DFT results

1. HgCdGeTe4 (space group I-4): r²SCAN with spin-orbit coupling uniaxial spin fraction at the CB edge (r2SCAN) 50 %, overall proportion of CBM spin polarization along one axis from r2SCAN 50 %, valence-band-edge valley splitting calculated with r²SCAN 0.000 meV